| formula | space group | theory | Reuss bulk modulus BR at room temperature (HSE06) [GPa] | mean αL (HSE06, 300–1000 K) [ppm/°C] | HSE06 direction-averaged linear CTE at room temperature [ppm/°C] | HSE06-calculated mean Grüneisen constant at room temperature | constant-pressure heat capacity Cp at room temperature (HSE06) [J/(mol K)] | HSE06-calculated thermal pressure slope αV·KT at room temperature [MPa/K] |
|---|---|---|---|---|---|---|---|---|
| praseodymium borate (PrBO3) | No. 2 | first-order quasi-harmonic phonons in HSE06 (with r2SCAN's k-mesh correction) | 94.1 | 9.8 | 8.8 | 1.14 | 83.5 | 2.45 |
| LiAlTe2 | I-42d | first-order quasi-harmonic phonons in HSE06 (with r2SCAN's k-mesh correction) | 28.7 | 12.5 | 11.2 | 0.78 | 92.0 | 0.98 |